Computed values

* spinel mercury indium sulfide: LAK calculated band gap 1.1 eV [experiment: band gap = 2.0 eV (spinel, 300 K, direct, optical)]
* triclinic C₁₀H₂₃NOZn (space group P1̄): r2SCAN+rVV10 elastic constant C44 3.2 GPa, elastic constant C55 4.2 GPa, elastic constant C66 6.1 GPa, elastic constant C14 -0.1 GPa, elastic constant C15 -1.1 GPa, elastic constant C16 -2.6 GPa
* orthorhombic In₅CuRh₆ (space group Cmmm): r2SCAN meta-GGA heat of formation -0.4 eV/atom
* orthorhombic Cu₂Cs₃I₅ (space group Pnma), on the r2SCAN+rVV10 structure: an optimally tuned hybrid with spin-orbit coupling calculated minimum direct energy gap 5.29 eV [experiment: band gap = 3.8 eV (single crystal)]
* orthorhombic ZrNiBa₂S₅ (space group Cmc2₁), at 600 K: r2SCAN+rVV10 median mean free path Λ of thermal energy carriers 8.4 nm, median group velocity v_g of the heat carriers 2.0 km/s, thermal-conductivity-weighted median phonon lifetime 3.9 ps
* NaBH4 (space group P42/nmc), (113) surface: r2SCAN meta-GGA (remark: perhaps lowered by a distortion) E_surf 0.2 J m-2
* double perovskite TaInSr₂O₆, CB electrons: r2SCAN+SOC absolute Seebeck coefficient S(T = 600 K) at doping level N = 1e+18 cm⁻³ -648 μV/K, absolute Seebeck coefficient S(T = 600 K) at doping level N = 1e+19 cm⁻³ -450 μV/K, absolute Seebeck coefficient S(T = 600 K) at doping level N = 1e+20 cm⁻³ -261 μV/K, absolute Seebeck coefficient S(T = 600 K) at doping level N = 1e+21 cm⁻³ -106 μV/K
* triclinic vanadium dioxide (VO₂) (space group P1̄): r2SCAN+U elastic constant C45 17.2 GPa, elastic constant C46 -6.9 GPa, elastic constant C56 4.1 GPa